Simulation summary

1. monoclinic BiIn3Cu4 in C2/c, monoclinic: DFT-PBEsol (remark: doubtful) energy relative to the ordered Pmm2 structure -2.555 meV/atom
2. triclinic NiRhVTa5 in P1, triclinic, P1 ordered phase, 50% dissimilar pairs: HISS (remark: doubtful: it includes the strain energy of another functional's geometry) energy relative to the ordered Pmm2 structure 0.870 meV/atom